Computed values

compound & symmetry & method & result \\
\hline
Ga1 O4 V2 & #141 & r²SCAN+U & formation energy relative to the convex hull 0.0 meV per atom; D(E$_{F}$) 0.13 per eV per atom; bare Sommerfeld coefficient 2.17 mJ/(mol K²); mass per unit volume 5.32 g cm⁻³ \\
Ba1 Ga5 Ni2 & #71 & DFT (r2SCAN) & formation energy relative to the convex hull 29 meV per atom; cohesive energy 3.65 eV/atom; D(E$_{F}$) 0.28 per eV per atom; bare Sommerfeld coefficient 5.28 mJ/(mol K²); mass per unit volume 6.89 g cm⁻³ \\
Cu3Ag & C2/m & DFT (r2SCAN) & formation energy relative to the convex hull 109 meV per atom; cohesive energy 3.53 eV/atom; D(E$_{F}$) 0.28 per eV per atom; bare Sommerfeld coefficient 2.68 mJ/(mol K²); mass per unit volume 9.54 g cm⁻³ \\
Ca3 Fe1 N3 & #176 & DFT (r2SCAN) & formation energy relative to the convex hull 0.0 meV per atom; cohesive energy 4.54 eV/atom; D(E$_{F}$) 0.16 per eV per atom; bare Sommerfeld coefficient 2.59 mJ/(mol K²); mass per unit volume 3.28 g cm⁻³ \\
Y6C3S2 & C2/m & DFT (r2SCAN) & formation energy relative to the convex hull 0.0 meV per atom; cohesive energy 6.10 eV/atom; D(E$_{F}$) 0.31 per eV per atom; bare Sommerfeld coefficient 8.0 mJ/(mol K²); mass per unit volume 4.69 g cm⁻³ \\
In2 La4 O1 & #139 & DFT (r2SCAN) & formation energy relative to the convex hull 82 meV per atom; cohesive energy 4.58 eV/atom; D(E$_{F}$) 0.40 per eV per atom; bare Sommerfeld coefficient 6.51 mJ/(mol K²); mass per unit volume 6.27 g cm⁻³ \\
Zr2Pd4Pt3 & C2/m & DFT (r2SCAN) & formation energy relative to the convex hull 86 meV per atom; cohesive energy 5.79 eV/atom; D(E$_{F}$) 0.51 per eV per atom; bare Sommerfeld coefficient 10.89 mJ/(mol K²); mass per unit volume 13.63 g cm⁻³; E$_{form}$ (SOC) -0.792 eV/atom \\
Nb1 Ni1 Te2 & #53 & r²SCAN+rVV10 & formation energy relative to the convex hull 0.0 meV per atom; cohesive energy 4.67 eV/atom; D(E$_{F}$) 0.49 per eV per atom; bare Sommerfeld coefficient 4.60 mJ/(mol K²); mass per unit volume 7.42 g cm⁻³; E$_{form}$ (SOC) -0.487 eV/atom \\